DFT results

Compound  Space group  Case  Theory  Result
SrTeSe2  Pm  holes  HSE06 + spin-orbit coupling  peak τ-scaled power factor σS²/τ at 300 K under the constraint abs(S) ≥ 100 μV K⁻¹ 4.5 ×10¹⁰ W/(m K² s)
Pb2ZrTiO6  Cm  electrons  r2SCAN + spin-orbit coupling  peak τ-scaled power factor σS²/τ at 300 K under the constraint abs(S) ≥ 100 μV K⁻¹ 8.8 ×10¹⁰ W/(m K² s)
monoclinic Ag2HgSiTe3Se  Cm, no. 8  conduction electrons  HSE06 + spin-orbit coupling  peak τ-scaled power factor σS²/τ at 300 K under the constraint abs(S) ≥ 100 μV K⁻¹ 3.9 ×10¹⁰ W/(m K² s); peak τ-scaled power factor σS²/τ at 600 K under the constraint abs(S) ≥ 100 μV K⁻¹ 22 ×10¹⁰ W/(m K² s)
CaZn7O8  P3m1  holes  HSE06 + spin-orbit coupling  peak τ-scaled power factor σS²/τ at 300 K 16 ×10¹⁰ W/(m K² s); peak τ-scaled power factor σS²/τ at 600 K 36 ×10¹⁰ W/(m K² s); peak τ-scaled power factor σS²/τ at 900 K 45 ×10¹⁰ W/(m K² s)